Calculated properties

According to rVV10, cubic GeF₄ (germanium tetrafluoride) in I4̄3m, No. 217 (2 GPa) has a calculated smallest direct gap of 4.912 eV.
According to r2SCAN, trigonal C1 La1 N2 O2 Y1 in P3m1, No. 156 (5 GPa) has a calculated smallest direct gap of 4.377 eV.
At the GW (G0W0@r2SCAN) level, trigonal Cl6 Cs1 Ge1 Sb1 in P312, No. 149 shows a calculated smallest direct gap of 5.001 eV.
According to HSE06, cubic Cu₂O (cuprous oxide) in Pn3̄m, No. 224 (biaxially strained by +2% in the (110) plane) has a calculated smallest direct gap of 1.964 eV. Experimentally, unstrained Cu2O (Pn-3m) has a band gap of 2.0 eV (bulk).
At the HSE06 level, rhombohedral Bi1 Cs1 Se1 Te1 in R3m, No. 160 shows a calculated smallest direct gap of 1.921 eV.
According to HSE06, tetragonal Li2 Mg1 Si1 Te4 in I4̄2m, No. 121 has a calculated smallest direct gap of 2.285 eV.
At the vdW-DF level, triclinic MgCd₂Zn₂O₅ (magnesium cadmium zinc oxide) in P1, No. 1 (biaxially strained by -2% in the (001) plane) shows a calculated smallest direct gap of 0.724 eV.
According to PBEsol, pseudobrookite-type aluminum titanate (uniaxial [001] strain of -2%) has a calculated smallest direct gap of 3.234 eV.
According to B3LYP, monoclinic Al1 B2 Ga2 N5 in Cm, No. 8 has a calculated smallest direct gap of 4.482 eV.
At the r2SCAN level, monoclinic In₂Ga₂AlN₅ (indium gallium aluminum nitride) in C2, No. 5 shows a calculated smallest direct gap of 1.413 eV.
According to r2SCAN, tetragonal Hg2 Mg2 Se3 Te1 in P4̄m2, No. 115 (biaxially strained by -1.6% in the (100) plane) has a calculated smallest direct gap of 0.550 eV.
According to HISS, trigonal Hf1 S2 Se4 Zr2 in P3m1, No. 156 (6 GPa) has a calculated smallest direct gap of 1.825 eV.
At the LDA level, orthorhombic iron diselenide (2 GPa) shows a calculated smallest direct gap of 0.946 eV.
According to GW (G0W0@HSE06), tetragonal As1 La2 Nb1 O8 in I4̄m2, No. 119 (+2% equibiaxial strain in (100), other strain components zero) has a calculated smallest direct gap of 7.037 eV.
According to r2SCAN0+SOC, tetragonal Ag1 At4 In1 in I4̄, No. 82 (biaxially strained by -1.6% in the (001) plane) has a calculated smallest direct gap of 2.014 eV.
According to PBEsol, cubic Ba₂GaTaO₆ (barium gallium tantalum oxide) in Fm3̄m, No. 225 has a calculated smallest direct gap of 3.989 eV.
According to M06, trigonal Sr₂CaO₃ (strontium calcium oxide) in P3̄m1, No. 164 (biaxially strained by +0.5% in the (0001) plane) has a calculated smallest direct gap of 5.804 eV.
According to DD-RSH-CAM, orthorhombic Lu1 N2 O1 Ta1 in Pmc2₁, No. 26 has a calculated smallest direct gap of 3.333 eV.
At the LDA level, IrTeBr in P3m1 shows a calculated smallest direct gap of 1.200 eV.
At the rMGGAC level, orthorhombic Al1 Ga1 P1 Sb1 in Pmm2, No. 25 shows a calculated smallest direct gap of 1.169 eV.
At the HSE06 level, cubic CdO (cadmium oxide) in Fm3̄m, No. 225 (biaxially strained by -1.6% in the (001) plane) shows a calculated smallest direct gap of 2.297 eV, an energy relative to the unstrained cell of 4.570 meV/atom and a mean in-plane stress, positive in tension of -3.653 GPa. In experiments on unstrained CdO (rocksalt, Fm-3m), the smallest direct gap is 2.35 eV (direct optical gap).
At the r2SCANh level, monoclinic Al3 As2 In1 Sb2 in Cm, No. 8 (biaxially strained by -0.8% in the (010) plane) shows a calculated smallest direct gap of 0.866 eV.
According to r2SCAN50, LiCa2AsO in P4/mmm has a calculated smallest direct gap of 3.391 eV.
According to HSE12s, orthorhombic Ca₂SnO₄ (calcium orthostannate) in Pbam, No. 55 has a calculated smallest direct gap of 4.938 eV. Experimentally, it has a band gap of 5.05 eV.